First-principles data

According to PBEsol+U, HfO2 in P42/nmc has a cell volume V (6 atoms) of 64.93 Å³ and a volume per atom of 10.82 Å³.
According to PBEsol, Al8 Ir1 Ni1 Pt4 in P2/m has a cell volume V of 208.5 Å³ and a number of formula units Z of 1.
At the PBE level, C1 Co1 Cr2 in Pnma shows a cell volume V of 151.0 Å³ and a number of formula units Z of 4.
According to PET-MAD-S 1.6+D3(BJ) (machine-learned potential), Al2 In1 N6 Sc3 in Cm has a cell volume V (24 atoms) of 251.8 Å³.
According to vdW-DF2, Au6 Nb1 Ni1 in P4/mmm has a cell volume V (8 atoms) of 154.1 Å³.
According to r2SCAN, Co3 Ga1 Ti2 in P-3m1 has a cell volume V of 151.0 Å³ and a number of atoms in the cell of 12.
At the vdW-DF3-opt2 level, perovskite samarium scandate shows a cell volume V of 252.6 Å³ and a number of formula units Z of 4.
At the r2SCAN level, Cl1 O4 Sb2 Sm1 in P4/mmm shows a cell volume V of 128.4 Å³ and a number of atoms in the cell of 8.
At the MS-PBEl level, N1 Si1 Ti2 in R-3m shows a cell volume V (hexagonal axes) of 151.5 Å³ and a number of atoms in the cell of 12.
At the PET-OMat-S (machine-learned potential) level, Hf1 Si2 Zr1 in Pmmm shows a cell volume V of 71.98 Å³ and a number of formula units Z of 1.
According to r2SCAN, As2 Ca1 Sr2 in P21/m has a cell volume V of 323.0 Å³, a number of atoms in the cell of 10 and a volume per atom of 32.30 Å³.
At the r2SCAN level, H1 N1 Zn2 in R-3m shows a cell volume V (hexagonal axes, Z = 3) of 122.0 Å³.
According to rigid-ion Morse (force field), Mg2SiO4 in P-3m1 has a cell volume V (14 atoms) of 150.8 Å³.
At the PET-OMat-S (machine-learned potential) level, Ca1 K2 Rb2 Sb4 Sr3 in Fmm2 shows a cell volume V of 2141 Å³ and a number of formula units Z of 4.
According to r2SCAN+rVV10, Co1 Mn1 Te2 in Pccm has a cell volume V of 212.4 Å³ and a number of formula units Z of 2.
According to HSE06, Sc2CF2 MXene has a cell volume V of 66.52 Å³, a number of formula units Z of 1 and a volume per atom of 13.30 Å³.
At the r2SCAN level, In1 Sc2 in P-62m shows a cell volume V of 212.7 Å³ and a number of atoms in the cell of 9.
At the HSE06 level, Ca3 S1 Si1 in Imma shows a cell volume V (20 atoms) of 569.0 Å³ and a volume per atom of 28.45 Å³.
According to PBEsol, TaWMo in Fmm2 has a cell volume V of 193.1 Å³ and a number of formula units Z of 4.
According to r2SCAN+rVV10, Co1 Ge1 Sr1 in P4/nmm has a cell volume V of 143.8 Å³ and a number of formula units Z of 2.
At the PBEsol level, yttrium fluoroselenide in P63mc shows a cell volume V of 122.3 Å³ and a number of formula units Z of 2.
According to r2SCAN, ZrPd2Ga in Fm-3m has a cell volume V (Z = 4) of 263.5 Å³.
According to PBEsol, Cu1 Hf1 Nb1 Ta1 in F-43m has a cell volume V of 269.6 Å³, a number of atoms in the cell of 16 and a volume per atom of 16.85 Å³.
According to r2SCAN, K2 Nb1 O6 Ta1 in Fm-3m has a cell volume V of 517.0 Å³ and a number of formula units Z of 4.
At the SevenNet-0+D3(BJ) (machine-learned potential) level, BaGd2PdO5 in P4/mbm shows a cell volume V of 258.6 Å³ and a number of formula units Z of 2.
At the PBEsol level, Ag1 Au3 Ba2 Bi4 Ca2 in Cm shows a cell volume V of 680.3 Å³ and a number of atoms in the cell of 24.
According to r2SCAN+rVV10, Bi1 La3 S3 in P213 has a cell volume V (Z = 4) of 748.2 Å³.
According to PET-OMat-S (machine-learned potential), molybdenum monoarsenide in P-6m2 has a cell volume V of 32.56 Å³ and a number of formula units Z of 1.
According to r2SCAN+rVV10, indium(I) bromide in I41/amd has a cell volume V (Z = 8) of 499.0 Å³.
At the LDA level, As2 C1 V2 in C2/m shows a cell volume V (Z = 2) of 141.1 Å³.
According to r2SCAN+D4, CCl4 in P21/c has a cell volume V (20 atoms) of 500.8 Å³.
At the LDA level, Nb1 S2 Se2 W1 in P-6m2 shows a cell volume V of 113.7 Å³ and a number of atoms in the cell of 6.